Simulation summary

At the r2SCAN level, TbAgCr2O8 (I-4m2) shows a conduction-band effective mass parallel to the ab plane of 1.5 m0 and an electron mass parallel to the c-axis of 1.8 m0.
According to r²SCAN+U+rVV10, Na₂Ag₂MnCl₆ (C2/m) has an electron m* at 10° relative to the a–b plane normal of 0.38 m0, a conduction-band effective mass along b of 0.39 m0 and an electron effective mass me* at 10° from a of 0.44 m0.
At the r2SCAN level, AgGaSiO₄ (I-4) shows a conduction-band effective mass parallel to the ab plane of 0.40 m0 and an electron mass parallel to the c-axis of 0.42 m0.
At the r2SCAN level, Sr2Zn2O2TeSe (P3m1) shows a conduction-band effective mass parallel to the ab plane of 0.18 m0 and an electron mass parallel to the c-axis of 0.60 m0.
According to r2SCAN, Ca2InIrO6 (P21/c) has an electron mass parallel to the c-axis of 4.1 m0, a conduction-band effective mass along b of 5.7 m0 and a me* (⊥ bc) of 9.7 m0.
At the r2SCAN level, HgVAsO₆ (P312) shows a conduction-band effective mass parallel to the ab plane of 0.75 m0 and an electron mass parallel to the c-axis of 7.0 m0.
According to r²SCAN+rVV10, C₁₀H₁₆B₂N₂O₂ (C2/c) has a conduction-band effective mass along b of 2.2 m0 and an electron mass parallel to the c-axis of 2.7 m0.
According to r²SCAN+U, Sr₃PaV₂O₉ (P1) has an electron mass 19° off the [1−10] direction of 5.6 m0, an electron effective mass along [11−1] of 24 m0 and an electron mass 24° off the [101] direction of 26 m0.
According to r2SCAN, Sr₂CuAgAs₂ (P-6m2) has a conduction-band effective mass parallel to the ab plane of 0.043 m0 and an electron mass parallel to the c-axis of 0.37 m0.
According to r2SCAN, RbKPbO₃ (C2/c) has an electron mass parallel to the c-axis of 0.45 m0, a conduction-band effective mass along b of 0.57 m0 and a me* (⊥ bc) of 0.60 m0.
According to r2SCAN, LaPtO3 (Pbcm) has an electron mass parallel to the c-axis of 0.96 m0 and a me*[100] of 12 m0.
According to r2SCAN, Cu2As2O7 (C2/m) has a conduction-band effective mass along b of 2.5 m0, a me* at 21° from the (100) plane normal of 6.2 m0 and an effective mass of electrons at an angle of 21° to the crystallographic c axis of 20 m0.